DFT results

Ti$_{3}$P (Pnma, #62), partner: sapphire(0001) by r2SCAN+rVV10 → adhesion energy per unit area on α-Al2O3(0001) calculated with r2SCAN+rVV10 2.67 J m-2, r2SCAN+rVV10 adhesion-to-cohesion ratio on (0001) sapphire 0.52